DFT results

* Ca2HfPtO6 in No. 12: PET-OMat-S (machine-learned potential) unit cell volume (Z = 2) 245.4 Å³